β-BMo(111) surface, sites: 2; RPA, on RPBE's structures; CO adsorption energy (RPA): -1.08 eV